{"formula": "NaTm(SO4)2", "sg": "P2_1/m", "xc": "r²SCAN", "band center of the strongest IR absorption [cm⁻¹]": 1092, "IIR of the strongest band [km/mol]": 1483, "total infrared intensity [km/mol]": 7124, "highest polar longitudinal optical phonon frequency [cm⁻¹]": 1315}
{"formula": "Ta5Sn", "sg": "Cmmm", "xc": "PBEsol", "frequency of the lowest Γ-point optical mode (negative values denote imaginary frequencies) [cm⁻¹]": 65.51, "electron-phonon coupling strength λ": 0.467, "electron mean free path at room temperature [nm]": 4.447}
{"formula": "SrAl2H2", "sg": "P-3m1", "xc": "HSE06 with spin–orbit coupling", "undoped thermopower S at room temperature with relaxation time inversely proportional to the DOS [uV/K]": 11, "undoped thermopower S at 600 K with relaxation time inversely proportional to the DOS [uV/K]": 21, "undoped thermopower S at 900 K with relaxation time inversely proportional to the DOS [uV/K]": 17}
{"formula": "IrTaO4", "sg": "I41md", "xc": "r²SCAN", "distance to the convex hull [meV/atom]": 95, "energy of cohesion [eV atom⁻¹]": 6.47, "theoretical density [g cm⁻³]": 10.66, "spin-orbit-corrected formation energy per atom [eV atom⁻¹]": -2.071}
{"formula": "MnP-type palladium monogermanide", "sg": "Pnma", "xc": "r²SCAN", "mean linear expansion coefficient α at 100 K [10⁻⁶/K]": 8.8, "mean linear expansion coefficient α at 200 K [10⁻⁶/K]": 11.7, "mean linear expansion coefficient α at room temperature [10⁻⁶/K]": 12.4, "mean linear expansion coefficient α at 400 K [10⁻⁶/K]": 12.6, "mean linear expansion coefficient α at 500 K [10⁻⁶/K]": 12.8, "mean linear expansion coefficient α at 700 K [10⁻⁶/K]": 12.9}
{"formula": "ordered Sc0.25In0.25Al0.5N", "sg": "P2/m", "xc": "r²SCAN", "calculated band gap [eV]": 2.3}
{"formula": "MgCoGa3", "sg": "Pnma", "xc": "r²SCAN", "electron occupation of the 3d subshell per cobalt atom": 8.1, "EF-referenced center of mass of the occupied Co 3d partial DOS [eV]": -1.56, "electron occupation of the 4s subshell per gallium atom": 1.2, "EF-referenced center of mass of the occupied Ga 4s partial DOS [eV]": -6.44, "electron occupation of the 4p subshell per gallium atom": 2.4, "EF-referenced center of mass of the occupied Ga 4p partial DOS [eV]": -3.75}
{"formula": "TiTaCr4", "sg": "F-43m", "xc": "PBEsol+DMFT", "highest long-lived on-site d-electron moment in the paramagnetic (PM) phase [Bohr magnetons]": 0.124, "largest instantaneous d-electron local moment [Bohr magnetons]": 1.974, "ratio of the quasiparticle effective mass to the band mass": 1.217}
{"formula": "Ni3PdO4", "sg": "Fmmm", "xc": "PBEsol", "average volume per atom [A^3/atom]": 10}
{"formula": "RuAsSe", "sg": "P2_1/c", "case": "Cl-for-Se substitution, 1 out of 12", "xc": "BEEF-vdW", "cell spin magnetic moment [Bohr magnetons]": 1, "maximum local spin moment [Bohr magnetons]": 0.329}
{"formula": "LaSF (001) (P4/nmm) covered by NiSi2 (110) (Fm-3m)", "xc": "r²SCAN+rVV10", "remark": "this method failed a lab check: work of separation", "interfacial work of separation [J m-2]": 0.49}
{"formula": "InScBrI3", "sg": "P1", "xc": "MGGAC", "effective mass of electrons [m_e]": 2.57}
{"formula": "LaBiAl2O6", "sg": "R3", "case": "+3% (0001) biaxial strain, out-of-plane dimension fixed", "xc": "r²SCAN", "E(ε) − E(0) [meV/atom]": 27.29, "direction-averaged in-plane stress σip (positive for tension) [GPa]": 12.39}
{"formula": "AlB2-type niobium diboride", "xc": "r²SCAN", "remark": "metallic, and in good metals electrons carry most of the heat", "electronic thermal conductivity from the Wiedemann–Franz law at room temperature [W/m·K]": 74, "bulk/shear modulus ratio": 1.41, "vl [km/s]": 9.16, "transverse speed of sound [km/s]": 5.53, "average acoustic velocity [km/s]": 6.11, "θ_Debye [K]": 868, "κL,min [W/m·K]": 2.6, "experiment": "Debye temperature 701 K"}
{"formula": "Pd2InSe3", "sg": "P-3m1", "xc": "r²SCAN", "perceptual lightness L*": 78, "CIELAB a* (+ red, − green)": 0.00, "CIELAB b*": -3, "CIELAB chroma C*": 3}
{"formula": "HfZr4O", "sg": "C2/c", "xc": "r²SCAN", "G [GPa]": 60, "elastic modulus (E) [GPa]": 156}
{"formula": "zirconium(IV) silicate", "sg": "I4_1/amd", "case": "complex of an Al-for-Si substitution and an Al-for-Si substitution", "xc": "r²SCAN", "transition level ε(0/−2) measured from the VBM [eV]": 0.26}
{"formula": "Zn2Ge", "sg": "Fm-3m", "xc": "r²SCAN", "enthalpy of formation [eV atom⁻¹]": 0.1}
{"formula": "CaBi6V4O20", "sg": "P-1", "case": "Co-for-vanadium substitution, 2i position, fractional coordinates 0.34, 0.38, 0.25", "xc": "r²SCAN with HSE06 band edges", "transition level ε(+2/+1) measured from the VBM [eV]": 0.54, "transition level ε(+2/+1) measured down from the CBM [eV]": 3.45, "transition level ε(+1/0) measured from the VBM [eV]": 0.76, "transition level ε(+1/0) measured down from the CBM [eV]": 3.22, "transition level ε(0/−1) measured from the VBM [eV]": 1.20, "transition level ε(0/−1) measured down from the CBM [eV]": 2.78}
{"formula": "K2GaF5", "sg": "P4/mmm", "xc": "optB88-vdW", "remark": "doubtful", "orientationally averaged effective hole mass (harmonic average) [m_e]": 3.765}
{"formula": "MgCo3MnO8", "sg": "C2", "xc": "r²SCAN+U", "distance to the convex hull [meV/atom]": 79, "theoretical density [g cm⁻³]": 4.80}
{"formula": "CuScOSe", "sg": "P4/nmm", "case": "free holes", "xc": "HSE06 with spin–orbit coupling", "thermoelectric power at 600 K and a carrier density of 1e+18 cm⁻³ [uV/K]": 705, "thermoelectric power at 600 K and a carrier density of 1e+19 cm⁻³ [uV/K]": 507, "thermoelectric power at 600 K and a carrier density of 1e+20 cm⁻³ [uV/K]": 312, "thermoelectric power at 600 K and a carrier density of 1e+21 cm⁻³ [uV/K]": 134}
{"formula": "WS2 (0001) (P6_3/mmc) with a BiOBr (001) (P4/nmm) overlayer", "xc": "r²SCAN+rVV10 with HSE06 band edges", "barrier height for holes going from BiOBr to WS2 [eV]": -2.25, "barrier height for electrons going from WS2 to BiOBr [eV]": -0.960}
{"formula": "CuNiGaF6", "sg": "P-31c", "case": "T/K = 300", "xc": "r²SCAN+U", "lattice thermal conductivity along the a axis [W/m·K]": 2.5, "b-axis lattice thermal conductivity [W/m·K]": 2.5, "phonon thermal conductivity parallel to c [W/m·K]": 1.1}